First-principles data

With PBEsol on HSE06 bands with spin–orbit coupling, we obtain for rock-salt ZnO in Fm-3m (+1.8% shear strain between [110] and [001]) an isotropically averaged electron mobility μ_e at 300 K of 414.2 cm²/Vs. Experimentally, unstrained ZnO (adamantine, P63mc) has an electron mobility of 200 cm²/(V s) (300 K, Hall mobility).

Calculations on K1 Ni1 O4 P1 in Pna21 with r²SCAN+U yield a K 3p electron count per atom (filled states) of 6.0, a K 3p-band center vs. VBM (occupied states) of -11.33 eV, a Ni 3d electron count per atom (filled states) of 8.2, a Ni 3d-band center vs. VBM (occupied states) of -2.63 eV, a P 3p electron count per atom (filled states) of 1.1 and a P 3p-band center vs. VBM (occupied states) of -5.13 eV.

Calculations on Cl1 O4 Pb1 Re1 in Pmn21 with DFT (r2SCAN) yield an energy above the convex hull of 0.0 meV/atom, an E_coh of 4.97 eV atom⁻¹, a calculated density of 6.71 g/cm3 and a ΔH_f (incl. SOC) of -1.617 eV atom⁻¹.

With DFT (r2SCAN), we obtain for YZr2Zn2 in Cmcm a V_zz at the Y nucleus of 5.26 ×10²¹ V/m² and an EFG asymmetry parameter η at the Y site of 0.78.

Calculations on ordered La2Mg0.5Zn0.5 in P4/mmm with DFT (r2SCAN) yield a V_zz at the Mg nucleus of -0.06 ×10²¹ V/m², an EFG asymmetry parameter η at the Mg site of 0.00, an absolute value of eQV_zz/h at the magnesium nucleus of 0.270 MHz, a highest NQR transition frequency for Mg of 0.081 MHz, a V_zz at the Zn nucleus of -1.69 ×10²¹ V/m² and an EFG asymmetry parameter η at the Zn site of 0.00.

With DFT (r2SCAN), we obtain for Co1 Mn5 in Cmmm an average volume per atom of 13.6 Å^3/atom.

Calculations on As2 La1 O8 Y1 in I-4 (at T = 300 K) with DFT (r2SCAN) yield a lattice thermal conductivity along the a axis of 6.8 W/(m K), a b-axis lattice thermal conductivity of 6.8 W/(m K) and a lattice thermal conductivity along [001] of 4.5 W/(m K).

With DFT (r2SCAN), we obtain for Pd1 Ru4 Sc5 in P4/mmm a R(450 nm) of 38 %, a R(550 nm) of 42 %, a R(633 nm) of 43 % and a R(650 nm) of 44 %.

With TM, we obtain for Ag2 Au1 O6 Pd3 in P2/m a calculated energy gap of 0.00 eV.

With DFT (r2SCAN), we obtain for a (331)-oriented B1 Ir6 Sc2 surface in Fm-3m a surface energy γ of 2.80 J/m².

Calculations on Al1 F6 In1 Sr1 in P312 with rMS-RPBEl yield a calculated energy gap of 4.82 eV.

With DFT (r2SCAN), we obtain for Dy1 K1 Mo2 O8 in Pbcn a B/G of 1.94, a longitudinal sound velocity of 3.60 km s⁻¹, a shear-wave speed c_s of 1.99 km s⁻¹, an average elastic wave velocity v_m of 2.22 km s⁻¹, a Debye temperature θ_D of 265 K and a κ_min of 0.68 W/(m K).

With r²SCAN with HSE06 band edges, we obtain for a niobium-for-zirconium substitution in cubic ZrOS an unpaired-spin count for q = +1 of 0.00, an unpaired-spin count for q = 0 of 1 and an unpaired-spin count for q = -1 of 2.

Calculations on Ag1 O13 P4 Ta1 in P212121 with DFT (r2SCAN) yield a DOS effective mass m_d* of the conduction band of 9.1 m0, an effective DOS N_c (T = 300 K) of 6.9e+20 cm⁻³, an energy separation between the two lowest conduction bands of 0.00 eV, an effective mass of holes of 33 m0, a m*_DOS,h of 13 m0 and an effective DOS N_v (T = 300 K) of 1.2e+21 cm⁻³.

With HSE12s, we obtain for Mg2ZnS3 in P-3m1 (on the lattice of Mg2ZnSe3) a calculated E_g (direct) of 2.985 eV.

Calculations on Ir2 Mg1 Ni1 in C2/m with DFT (r2SCAN) yield a Ni 3d electron count per atom (filled states) of 8.8, a normalized first moment of the occupied Ni 3d projected density of states about E_F of -1.99 eV, an Ir 5d electron count per atom (filled states) of 8.1 and a normalized first moment of the occupied Ir 5d projected density of states about E_F of -3.18 eV.

With r²SCAN+DMFT at 600 K with a fixed double counting, we obtain for Al1 Fe2 Y1 in Pmma a relative DMFT spectral weight of the magnetic ions at the poorer gap edge (taken as 0 for no gap or a gap set by a wide band) of 0.00 %.

With DFT (PBEsol), we obtain for a neutral zinc-on-magnesium antisite defect in Bi4 Mg1 Sr2 Zn1 in C2 (32-atom supercell) a calculated gap between the highest occupied and lowest unoccupied levels of 0.000 eV.

Calculations on B2 LuPd with rev-vdW-DF2 yield a formation energy per atom of -0.93 eV atom⁻¹.

With DFT (r2SCAN), we obtain for Zr3Ir2PdIn2Al in Amm2 a C_abs/V of a small sphere in water (400–700 nm) of 12 μm²/μm³ and a C_abs/V of a small sphere in water (700–1350 nm) of 4.1 μm²/μm³.

Calculations on an aluminum-for-zinc substitution (site 2 of 3) in Ca1 Mg2 Zn9 in C2/m (1 of 27 replaced) with DFT (r2SCAN) yield an a of 9.079 angstrom, a b of 5.228 angstrom, a c-axis lattice parameter of 8.879 angstrom, an avg. dopant–NN distance (6 neighbors) of 2.633 angstrom and a change in average atomic volume of 0.400 %.

With DFT (r2SCAN), we obtain for Ba1 Ga2 Ir1 in R-3m a formation energy per atom of -0.59 eV atom⁻¹.

With hybrid DFT (HSE06), we obtain for KVO2(SO4) in P212121 a calculated energy gap of 3.27 eV.

Calculations on Ca1 Mn1 Sb2 in P4/nmm with DFT (r2SCAN) yield a maximum site-projected spin moment of 4.080 μB.